Co4Pt (space group I4/m) / DFT-PBEsol / cell volume V (Z = 2): 114.6 Å³
tetragonal Al14Ca12O33 (space group I-4) / vdW-DF3-opt2 / cell volume V (Z = 2): 1724 Å³